DFT results

PBE+D3(BJ) gives CuBiTe2 [P-4m2] a unit-cell volume (4 atoms) of 117.0 Å³.

r2SCAN gives As₂CaSn₂ [R3̄m] a unit-cell volume (hexagonal axes) of 396.6 Å³ and a number of atoms in the cell of 15.

PET-OMat-S (machine-learned potential) gives AlC₂InNb₄ [P6̄m2] a unit-cell volume of 123.7 Å³ and a number of formula units Z of 1.

r2SCAN+rVV10 predicts that BrF₃K₂Pd [Amm2] has a unit-cell volume (Z = 2) of 272.2 Å³.

PBE gives BiFeO₃ [R3m] a unit-cell volume (hexagonal axes) of 199.5 Å³ and a number of atoms in the cell of 15.

CHGNet 0.3.0 (machine-learned potential) gives trigonal BaSi₂ a unit-cell volume of 77.66 Å³ and a number of formula units Z of 1.

revTPSS predicts that Y4Rh7Ge6 [Im-3m] has a unit-cell volume of 572.2 Å³ and a number of formula units Z of 2.

PET-OMat-S (machine-learned potential) predicts that NiSi [Pmmn] has a unit-cell volume (Z = 2) of 46.26 Å³.

CHGNet 0.3.0 (machine-learned potential) gives orthorhombic BaO₃Ti a unit-cell volume (Z = 2) of 135.8 Å³.

HSE06 gives BrCa₃ClS₂ [Cm] a unit-cell volume of 388.5 Å³ and a number of atoms in the cell of 14.

r2SCANh gives LaMoN₃ [Pna2₁] a unit-cell volume of 260.8 Å³, a number of formula units Z of 4 and a volume per atom of 13.04 Å³.

MACE-MPA-0 (machine-learned potential) gives geikielite (MgO₃Ti) a unit-cell volume (hexagonal axes, Z = 6) of 319.1 Å³.

r2SCAN gives AgNi2VS4 [P-42m] a unit-cell volume of 165.5 Å³ and a number of atoms in the cell of 8.

r2SCAN predicts that Ca₄Mg₃ [P6/mmm] has a unit-cell volume (Z = 1) of 235.1 Å³ and a volume per atom of 33.59 Å³.

PBE predicts that alpha-P₂W has a unit-cell volume (Z = 4) of 178.2 Å³ and a volume per atom of 14.85 Å³.

PET-OMAD-S (machine-learned potential) gives N₃Ta₂V [P6̄m2] a unit-cell volume (Z = 1) of 59.74 Å³.

r2SCAN predicts that C₄NNbTaTi₃ [Cm] has a unit-cell volume of 209.2 Å³, a number of atoms in the cell of 20 and a volume per atom of 10.46 Å³.

r2SCAN predicts that TiWAlC [P-3m1] has a unit-cell volume of 107.6 Å³, a number of atoms in the cell of 8 and a volume per atom of 13.45 Å³.

r2SCAN gives ThPdAuSi2 [I-4m2] a unit-cell volume (10 atoms) of 184.0 Å³.

r2SCAN gives Al₂CoLa₈ [C2/m] a unit-cell volume (22 atoms) of 658.5 Å³.

r2SCAN predicts that AuCu3-type Pt₃Y has a unit-cell volume (4 atoms) of 68.76 Å³ and a volume per atom of 17.19 Å³.

r2SCAN gives GaHfNiPt [F4̄3m] a unit-cell volume of 243.7 Å³ and a number of atoms in the cell of 16.

r2SCAN+rVV10 predicts that La₂Ni₂Te₅ [Pbam] has a unit-cell volume of 477.4 Å³ and a number of formula units Z of 2.

r2SCAN gives WTaRu6 [P-6m2] a unit-cell volume (Z = 1) of 114.3 Å³.

PET-OMat-S (machine-learned potential) gives GeSiTiZr [Pmm2] a unit-cell volume (8 atoms) of 138.5 Å³ and a volume per atom of 17.31 Å³.

r2SCAN+D4 predicts that α-C₂La has a unit-cell volume of 101.7 Å³ and a number of formula units Z of 2.

AM05 predicts that AgZnZr₂ [P4/mmm] has a unit-cell volume of 73.92 Å³, a number of atoms in the cell of 4 and a volume per atom of 18.48 Å³.

PBEsol gives SSn₄Te₃ [Pm] a unit-cell volume of 236.6 Å³ and a number of atoms in the cell of 8.

r2SCAN+rVV10 predicts that Ac₄La [P6₃/mmc] has a unit-cell volume (Z = 2) of 430.2 Å³ and a volume per atom of 43.02 Å³.

r2SCAN gives Au₂Ba₈Pt [C2/m] a unit-cell volume (Z = 2) of 1074 Å³ and a volume per atom of 48.84 Å³.

PBE+D3(BJ) predicts that Ga₂Hg₂SSe₃ [P3m1] has a unit-cell volume of 195.0 Å³ and a number of atoms in the cell of 8.

SevenNet-0 (machine-learned potential) gives Al₅NiPd₄ [P4/mmm] a unit-cell volume of 141.0 Å³ and a number of atoms in the cell of 10.